HSE06 gives Cu substituting for Ag in SrCaAgBi (space group F-43m) (1 in 8) (remark: doubtful) a calculated largest energy gap near the Fermi level of 0.507 eV and a calculated HOMO-LUMO gap of 0.507 eV.
HSE06 predicts that CuAlTe2 (space group P-3m1) has a calculated minimum vertical gap between the valence and conduction bands of 0.09 eV. When CuAlTe2 (I-42d) is measured, the band gap is 2.06 eV.
r2SCAN with HSE06 band edges predicts that the VPd<sub>3</sub>/Ge (111) metal-semiconductor junction (remark: this method failed its lab check) has a barrier height Φ<sub>Bn</sub> of 0.67 eV and a barrier height Φ<sub>Bp</sub> of -0.02 eV.
r2SCAN shifted to the HSE06 gap predicts that HfZnCu<sub>2</sub>S<sub>4</sub> (space group I-42m) has a RI (long-wavelength limit) of 2.60, an ε<sub>∞</sub> of 6.77, a 589 nm refractive index of 2.82, a birefringence in the long-wavelength limit of 0.063, a birefringence at 589 nm of 0.095 and a direct absorption edge (α = 1 μm⁻¹) of 2.77 eV.
r2SCAN+rVV10 gives tetragonal TiAl<sub>3</sub> (101) on a tetragonal In (110) substrate a work of separation (WoS) of 2.21 J/m^2 and a shortest film–substrate distance of 2.75 angstrom.
r2SCAN shifted to the HSE06 gap gives NpNa<sub>4</sub>O<sub>4</sub> (space group C2/m) a RI (long-wavelength limit) of 1.76, an ε<sub>∞</sub> of 3.11, a 589 nm refractive index of 1.86, a birefringence in the long-wavelength limit of 0.117, a birefringence at 589 nm of 0.183 and a direct absorption edge (α = 1 μm⁻¹) of 2.18 eV.
r2SCAN predicts that W<sub>2</sub>Ti (space group P-3m1) has a modulus of elasticity in shear of 86.1 GPa, a Young's modulus of 231 GPa, a transverse contraction ratio of 0.34, a calculated density of 14.4 g cm⁻³, a bulk modulus B of 238 GPa and a universal anisotropic index of 0.06.
HSE06 predicts that Y<sub>6</sub>CO<sub>5</sub> (space group C2/m) has a calculated band gap of 0.0 eV.
r2SCAN predicts that SnRhBa (space group P4/nmm) has an EFG tensor eigenvalue V<sub>zz</sub> for Sn of -1.24 ×10²¹ V/m² and an asymmetry parameter of the electric field gradient at Sn of 0.00.
DD-RSH-CAM gives antisite N on the Zn sublattice in GaZn<sub>2</sub>PN<sub>4</sub> (space group I-4) (position 2a, x/a = 0, y/b = 0, z/c = 0) (remark: further charges may be stable) a triple donor level (3+/2+) above E<sub>v</sub> of 0.07 eV, a triple donor level (3+/2+) below E<sub>c</sub> of 4.39 eV, a double donor level (2+/+) above E<sub>v</sub> of 0.49 eV, a double donor level (2+/+) below E<sub>c</sub> of 3.97 eV, a donor level (+/0) above E<sub>v</sub> of 1.59 eV and a donor level (+/0) below E<sub>c</sub> of 2.87 eV.
r2SCAN predicts that Al<sub>3</sub>ZnAg<sub>4</sub>Sr<sub>2</sub> (space group P-4m2) has a modulus of elasticity in shear of 18.2 GPa, a Young's modulus of 49.8 GPa, a transverse contraction ratio of 0.37, a calculated density of 5.68 g cm⁻³, a bulk modulus B of 61.9 GPa and a universal anisotropic index of 1.9.
r2SCAN+U+rVV10 predicts that V<sub>3</sub>ICl<sub>7</sub> (space group P3m1) has a calculated band gap energy E<sub>g</sub> of the free-standing monolayer of 0.00 eV.
r2SCAN predicts that AgFeSc<sub>2</sub> (space group P4/mmm) has a V/N of 18 Å^3/atom.
r2SCAN predicts that IrV<sub>7</sub> (space group I4/mmm) has a C<sub>11</sub> of 312 GPa, a C<sub>12</sub> of 201 GPa, a C<sub>13</sub> of 161 GPa, a C<sub>33</sub> of 354 GPa, a C<sub>44</sub> of 54.6 GPa and a C<sub>66</sub> of 115 GPa.
r2SCAN+U gives Fe<sub>5</sub>O<sub>7</sub> (space group Cm) a band gap pressure coefficient of -23.3 meV/GPa, a calculated volumetric deformation potential of the energy gap of 4.46 eV, a calculated derivative of the smallest direct gap with respect to ln V of 2.51 eV, a normalized volume derivative of the magnetic moment, (V/M)(dM/dV) of 0.12 and a bulk modulus B of 191 GPa.
r2SCAN with HSE06 band edges predicts that a Sc self-interstitial in delafossite ScAgO<sub>2</sub> (space group R-3m) (in equilibrium with the host's decomposition products) has a formation energy at the VBM for charge state -3 of 18.92 eV.
r2SCAN+rVV10 predicts that La3AuSnSe7 (space group P63) has an energy above hull (E<sub>hull</sub>) of 0.0 meV per atom, a cohesive energy of 4.87 eV per atom, a calculated density of 6.71 g cm⁻³ and a formation energy with SOC of -1.630 eV per atom.
r2SCAN predicts that SnPb<sub>2</sub>ZnTe<sub>4</sub> (space group P2/m) has a calculated density of 7.377 g cm⁻³, a mean nearest-neighbour distance of 3.067 angstrom, a lattice parameter along the a axis of 7.661 angstrom, a lattice parameter b of 4.441 angstrom, a unit cell dimension c of 7.770 angstrom and a lattice angle β of the conventional cell of 109.2 degrees.
r2SCAN predicts that C14 VBe2 (space group P63/mmc) has a CIELAB lightness L* of 81, a CIELAB a* of -2, a b* value of 2 and a CIELAB chroma of 3.
r2SCAN+U predicts that Mn<sub>2</sub>PbRb<sub>3</sub>F<sub>9</sub> (space group P-3m1) has a V/N of 17 Å^3/atom.
r2SCAN gives Be<sub>3</sub>Zn<sub>4</sub>Si<sub>3</sub>O<sub>12</sub>S (space group P-43n) a V/N of 12 Å^3/atom.
r2SCAN gives Ti2IrPdCu2Al2 (space group P-4m2) an EFG tensor eigenvalue V<sub>zz</sub> for Ti of 1.54 ×10²¹ V/m², an asymmetry parameter of the electric field gradient at Ti of 0.95, a Ti quadrupolar coupling constant C<sub>Q</sub> (absolute value) of 9.19 MHz, a maximum titanium nuclear quadrupole resonance (NQR) frequency of 1.78 MHz, an EFG tensor eigenvalue V<sub>zz</sub> for Pd of -0.74 ×10²¹ V/m² and an asymmetry parameter of the electric field gradient at Pd of 0.00.
HSE06 predicts that Cd<sub>3</sub>BeTeS<sub>3</sub> (space group Amm2) (constrained to the BeHg<sub>3</sub>TeS<sub>3</sub> lattice) has a calculated band gap of 2.0 eV.
r2SCAN predicts that CrPd9Sb2 (space group P4/mmm) has an absolute value of the spin moment μ<sub>S</sub> at the Cr site (SOC included) of 3.53 Bohr magnetons.
r2SCAN gives InCuZr (space group P6<sub>3</sub>mc) an unscreened Drude plasma frequency ħω_p of 2.24 eV, a smallest principal value of unscreened ħω_p of 1.80 eV, a lowest plasmon energy of 13.15 eV, a solar absorptivity of the opaque material of 48 %, a luminous transmittance T<sub>lum</sub> for a 10 nm thin film of 24 % and a hyperbolic bandwidth of 0.00 eV.
r2SCAN+rVV10 gives ErTlP<sub>2</sub>Se<sub>6</sub> (space group P2<sub>1</sub>) an effective mass of holes in the a direction of 0.58 mₑ, a m<sub>h</sub>* along b of 1.4 mₑ and a m*<sub>h</sub>,∥c of 1.9 mₑ.
r2SCAN predicts that Si(SeO3)2 (space group P21/c) (at 300 K) has a phonon frequency below which 50% of the heat is carried for a grain size of 100 nm of 90 cm^-1 and a phonon frequency below which 90% of the heat is carried for a grain size of 100 nm of 287 cm^-1.
LC-ωPBE predicts that Sn<sub>2</sub>LaKO<sub>6</sub> (space group Imm2) (remark: without LO-TO splitting) has a highest Γ-point phonon frequency of 817 cm^-1.
r2SCAN with spin–orbit coupling gives C10H18N4O2 (space group P21212) a valence-band spin splitting Δ<sub>v</sub> of 0.00 meV and an energy separation of the spin-split conduction bands of 1 meV.
mTASK gives cubic perovskite SnBaO<sub>3</sub> a calculated mTASK lowest direct band gap minus fundamental band gap of 0.48 eV.
r2SCAN predicts that AuSr<sub>2</sub>Si (space group Amm2) has a DOS(E<sub>F</sub>) (with SOC) of 0.48 per eV per atom.
r2SCAN+rVV10 predicts that HfSe (space group P-6m2) has a K<sub>0</sub> of 140 GPa.